r2SCAN meta-GGA gives Se2S in C2, No. 5 a unit cell volume of 514.6 Å³, a number of atoms in the cell of 18 and a volume per atom of 28.59 Å³.
DFT-LDA predicts that InCsBr3 in P-1, No. 2 has a unit-cell volume (10 atoms) of 385.5 Å³.
r2SCAN+U gives IrCoO3 in P-421m, No. 113 a cell volume (Z = 16) of 892.8 Å³.
r2SCAN meta-GGA gives PdLa2Ge in Amm2, No. 38 a conventional cell volume (Z = 2) of 214.4 Å³.
SevenNet-0 (machine-learned potential) gives SrAg2SiSe4 in I-42m a volume of the conventional unit cell of 413.6 Å³ and a number of atoms in the cell of 16.
MACE-MPA-0 (machine-learned potential) predicts that Ti2ZnMgO6 in R3, No. 146 has a unit cell volume (hexagonal axes) of 318.6 Å³ and a number of formula units Z of 3.
r2SCAN+SOC gives Pt2Ir2Sr4CN3 in Fmmm, No. 69 a unit cell volume (Z = 4) of 908.8 Å³.
DFT (PBEsol) predicts that Cu4BeS5 in R3m, No. 160 has a conventional cell volume (hexagonal axes, 30 atoms) of 489.5 Å³ and a volume per atom of 16.32 Å³.
r2SCAN+rVV10 gives Ti5N in C2/c a unit cell volume (24 atoms) of 358.3 Å³.
DFT (PBE) gives AuGaGeTe4 in I-4 a conventional cell volume (14 atoms) of 445.8 Å³.
SevenNet-0 (machine-learned potential) predicts that Ni2PtPdCo2 in P3m1, No. 156 has a unit cell volume (6 atoms) of 76.00 Å³ and a volume per atom of 12.67 Å³.
r2SCAN meta-GGA predicts that RuTaN in P4/nmm, No. 129 has a conventional cell volume (6 atoms) of 71.99 Å³.
r2SCAN+SOC gives BaSr2Ca3 in P4/mmm a unit cell volume (6 atoms) of 306.8 Å³.
DFT-LDA gives GaInBN3 in Imm2, No. 44 a volume of the unit cell (Z = 2) of 123.5 Å³.
DFT (PBEsol) gives Cd3ZnBa in I4mm, No. 107 a conventional cell volume of 255.7 Å³ and a number of atoms in the cell of 10.
HSE06 hybrid DFT gives K15Ga7Al8O28NH2F3 in P1, No. 1 a unit-cell volume (Z = 1) of 958.1 Å³.
rev-vdW-DF2 predicts that Ir2As2TeSe in P21, No. 4 has a unit-cell volume of 231.7 Å³ and a number of formula units Z of 2.
DFT (PBE) predicts that C15 Zn2Mg in Fd-3m, No. 227 has a unit cell volume of 401.2 Å³ and a number of atoms in the cell of 24.
r2SCAN+U gives Zr8Fe8Ca12GeSi3O48 in I-4, No. 82 a unit cell volume of 2022 Å³, a number of formula units Z of 2 and a volume per atom of 12.64 Å³.
DFT (PBE) predicts that C40 WSi2 has a cell volume V (9 atoms) of 122.6 Å³ and a volume per atom of 13.62 Å³.
HSE06 hybrid DFT predicts that SnCdCu2SeS3 in Cm, No. 8 has a unit cell volume of 356.8 Å³ and a number of atoms in the cell of 16.
DFT (PBEsol) gives AgNiCo3Nb in R3m, No. 160 a unit cell volume (hexagonal axes, Z = 3) of 219.9 Å³.
r2SCAN meta-GGA predicts that Ca5Cu2 in C2/c has a unit cell volume (28 atoms) of 872.8 Å³.
MACE-MPA-0 (machine-learned potential) gives ordered PbSe0.5Te0.5 in P3m1, No. 156 a unit-cell volume (4 atoms) of 165.8 Å³.